At the DFT (PBEsol) level, tetragonal SnSi2 in I-4m2, No. 119 shows a volume of the unit cell of 293.1 Å³ and a number of atoms in the cell of 12.
According to DFT (r2SCAN), rhombohedral Ti2PtAl3 in R-3m, No. 166 has a unit cell volume (hexagonal axes) of 280.4 Å³ and a number of atoms in the cell of 18.
At the r2SCAN+rVV10 level, cubic BaPb6Bi in Fm-3m, No. 225 shows a unit cell volume of 1026 Å³, a number of atoms in the cell of 32 and a volume per atom of 32.06 Å³.
According to vdW-DF-cx, tetragonal Cu3Ni2 in P4/mmm, No. 123 has a conventional cell volume of 109.7 Å³ and a number of atoms in the cell of 10.
At the DFT (PBEsol) level, diamond-cubic Ge shows a conventional cell volume (8 atoms) of 183.9 Å³ and a volume per atom of 22.99 Å³.
At the r2SCAN+rVV10 level, wurtzite ZnO shows a cell volume (4 atoms) of 47.06 Å³.
According to DFT (r2SCAN), orthorhombic Mg3VO4 in Cmmm, No. 65 has a volume of the conventional unit cell of 151.4 Å³, a number of formula units Z of 2 and a volume per atom of 9.460 Å³.
At the r2SCAN+U+rVV10 level, orthorhombic Li2MoO4 in Pnma, No. 62 shows a unit cell volume of 319.5 Å³, a number of atoms in the cell of 28 and a volume per atom of 11.41 Å³.
At the DFT (r2SCAN) level, tetragonal LiAlSi3O8 in P-4, No. 81 shows a volume of the conventional unit cell (Z = 1) of 163.7 Å³.
At the MS2 level, brannerite-type MgV2O6 shows a unit cell volume of 200.7 Å³ and a number of atoms in the cell of 18.
At the DFT (PBEsol) level, rhombohedral ordered Cd0.2Zn0.8O in R3m, No. 160 shows a volume of the unit cell (hexagonal axes, 30 atoms) of 375.8 Å³ and a volume per atom of 12.53 Å³.
According to PET-OMAD-S (machine-learned potential), trigonal SrGaSnH in P3m1, No. 156 has a cell volume V of 84.61 Å³ and a number of formula units Z of 1.
According to PET-OMAD-S (machine-learned potential), tetragonal ZrHf2Ru in P4mm, No. 99 has a unit cell volume of 76.49 Å³ and a number of atoms in the cell of 4.
At the DFT (r2SCAN) level, monoclinic RbCN5O3 in P2_1/c, No. 14 shows a conventional cell volume of 556.0 Å³ and a number of formula units Z of 4.
At the r2SCAN+D3(BJ) level, orthorhombic Y2Au in Pnma, No. 62 shows a unit cell volume (Z = 4) of 311.4 Å³.
According to BEEF-vdW, cubic Rb2S has a cell volume V (Z = 4) of 493.8 Å³.